DFT results

When monoclinic Hf3W3C5 (space group Cm) is calculated with MACE-MPA-0 (machine-learned potential), the cell volume (Z = 2) is 268.2 Å³. We ran DFT-PBEsol on trigonal HgMn3Se3Te (space group P3m1) (remark: not the ground state) and found that its cell volume is 214.4 Å³ and its number of atoms in the cell is 8. We ran DFT (r2SCAN) on rhombohedral Mg3Rh2In2 (space group R-3m) and found that its cell volume (hexagonal axes, Z = 3) is 385.4 Å³. When hexagonal silicon pyrophosphate (space group P6_3/m) is calculated with DFT-PBE, the cell volume is 241.0 Å³, the number of formula units Z is 2 and the volume per atom is 12.05 Å³. When monoclinic In2Ga4Sb5P (space group Cm) is calculated with DFT-PBEsol, the cell volume (Z = 2) is 691.2 Å³. When cubic SrLaAlTiO6 (space group F-43m) is calculated with DFT (r2SCAN), the cell volume is 454.0 Å³, the number of formula units Z is 4 and the volume per atom is 11.35 Å³. We ran DFT (r2SCAN) on monoclinic HfWO4 (space group P2_1/c) and found that its cell volume (Z = 4) is 280.3 Å³ and its volume per atom is 11.68 Å³. We ran MACE-MPA-0 (machine-learned potential) on tetragonal FePt5 (space group P4/mmm) and found that its cell volume (Z = 1) is 91.11 Å³. We ran r²SCAN+rVV10 on trigonal Sc3PoI7 (space group P3m1) and found that its cell volume (11 atoms) is 402.5 Å³. When monoclinic KB2PO6 (space group Cc) is calculated with r²SCAN+rVV10, the cell volume is 541.2 Å³ and the number of atoms in the cell is 40. When tetragonal antimony oxybromide (space group P4/nmm) is calculated with rev-vdW-DF2, the cell volume (6 atoms) is 120.2 Å³. When monoclinic TiPtSe2Te2 (space group Pm) is calculated with optB88-vdW, the cell volume (Z = 1) is 152.4 Å³ and the volume per atom is 25.41 Å³. When rock-salt tin selenide (space group Fm-3m) is calculated with DFT (r2SCAN), the cell volume is 217.7 Å³, the number of atoms in the cell is 8 and the volume per atom is 27.22 Å³. We ran DFT (r2SCAN) on orthorhombic Au2NbSe2 (space group Imm2) and found that its cell volume (Z = 4) is 416.6 Å³ and its volume per atom is 20.83 Å³. When monoclinic Cd2PdPtH8 (space group C2/m) is calculated with PET-MAD-S 1.6 (machine-learned potential), the cell volume (Z = 2) is 243.3 Å³ and the volume per atom is 10.14 Å³. When monoclinic Ag2Zn2SiO5 (space group Pc) is calculated with DFT (r2SCAN), the cell volume is 1015 Å³, the number of atoms in the cell is 80 and the volume per atom is 12.69 Å³. We ran PBE+D3(BJ) on trigonal In4TeSeS2 (space group P3m1) and found that its cell volume is 232.3 Å³ and its number of formula units Z is 1. We ran DFT-PBEsol on trigonal Pd2AuSbSn (space group P3m1) and found that its cell volume (Z = 1) is 96.96 Å³. When rhombohedral Sn7Si4C3 (space group R3m) is calculated with DFT (r2SCAN), the cell volume (hexagonal axes) is 927.6 Å³ and the number of formula units Z is 3. We ran DFT-PBEsol on orthorhombic NaAuS (space group Cmcm) and found that its cell volume is 273.0 Å³ and its number of atoms in the cell is 12. We ran DFT-PBEsol on monoclinic Al3As2Sb (space group Cm) and found that its cell volume (Z = 4) is 598.4 Å³. We ran non-SCC DFTB (tight binding) on α-quartz silica (space group P3_121) and found that its cell volume is 110.6 Å³ and its number of formula units Z is 3. When monoclinic Rb2Ba2W3O12 (space group C2) is calculated with DFT (r2SCAN), the cell volume is 697.3 Å³, the number of formula units Z is 2 and the volume per atom is 18.35 Å³. When rhombohedral AlB2N3 (space group R32) is calculated with r²SCAN+rVV10, the cell volume (hexagonal axes, 36 atoms) is 357.8 Å³ and the volume per atom is 9.939 Å³.